| Crystal | Symmetry | Case | Theory | Remark | Formation energy per atom [eV/atom] | experiment |
|---|---|---|---|---|---|---|
| MgZn2-type TbOs2 | - | - | r²SCAN | - | -0.34 | - |
| LiGaTeS | Cc, no. 9 | - | r²SCAN | - | -0.94 | - |
| K2Ca3Cl8 | C2/m, no. 12 | - | r2SCAN+rVV10 | - | -2.65 | - |
| CuHfSn | P63mc | - | HSE | doubtful: it includes the strain energy of another functional's geometry | -0.33 | - |
| BaPt2As | I-42d, no. 122 | - | OFR2 | - | -0.79 | - |
| BiSb3Te6 | R-3m | - | r2SCAN+rVV10 | - | -0.17 | - |
| Mn2GeI6 | C2/m, no. 12 | - | rVV10 | - | -0.72 | - |
| Ru1−xAgx (x = 0.5) | P6_3/mmc, no. 194 | random mixed crystal | r²SCAN | - | 0.48 | - |
| BaSr5Te6 | C2/m, no. 12 | - | r2SCAN+rVV10 | - | -2.05 | - |
| Ba2ScF8 | C2/m, no. 12 | - | r²SCAN | - | -3.77 | - |
| La2Ni4GeSb3 | P-4m2 | - | GGA-PBEsol | - | -0.75 | - |
| wurtzite AlAs | P6_3mc, no. 186 | - | r2SCAN+D3(BJ) | - | -0.60 | AlAs (F-43m): formation enthalpy = -116.32 kJ/mol (298.15 K) |
| Ti2VCoIr2Al2 | P-4m2, no. 115 | - | r²SCAN | - | -0.88 | - |
| W5Re2O22 | C2, no. 5 | - | r2SCAN+U+rVV10 | - | -2.01 | - |
| AcCoRhO6 | P312, no. 149 | - | r2SCAN+U | - | -1.72 | - |
| C8H16Cl2N2OPtS | P-1, no. 2 | - | r2SCAN+rVV10 | - | -0.23 | - |
| NaInTe | Cmcm, no. 63 | - | r2SCAN+rVV10 | - | -0.71 | - |
| BaLaON | R3m, no. 160 | - | r²SCAN | - | -2.10 | - |
| Sr2Pd5As4 | Fmmm | - | r²SCAN | - | -0.70 | - |
| Ga2TeS4 | C2/m | - | HSE06+D3(BJ) | - | -0.62 | - |
| ordered HgSe0.5S0.5 | P-4m2, no. 115 | - | r2SCAN+rVV10 | - | -0.21 | - |
| InGa2AlP4 | I-4, no. 82 | - | GGA-PBEsol | - | -0.39 | - |
| Cd5Pb2S6Se | R3m, no. 160 | - | LDA | - | -0.60 | - |
| Zr4NiCu | P4/mmm, no. 123 | - | LAK | doubtful: it includes the strain energy of another functional's geometry | -0.13 | - |
| Sc2Ge2O5 | P-3m1 | - | rev-vdW-DF2 | - | -2.34 | - |
| double perovskite Sr2CrSbO6 | I4/m, no. 87 | - | r2SCAN+U | - | -2.62 | - |
| ZnLa2 | C2/c | - | MS2 | doubtful: it includes the strain energy of another functional's geometry | -0.12 | - |
| Zr2Co2Ge2C | C2/m, no. 12 | - | r²SCAN | - | -0.56 | - |
| Pb2MgPuO6 | P2_1/c, no. 14 | - | r2SCAN+U | - | -2.16 | - |
| CaNiMoO4(O2) | P-1 | - | r2SCAN+U | - | -1.90 | - |
| Hf5Sb3 | Pnma, no. 62 | - | r²SCAN | - | -0.54 | - |
| AlO(CO3) | Ama2 | - | r2SCAN+rVV10 | - | -1.86 | - |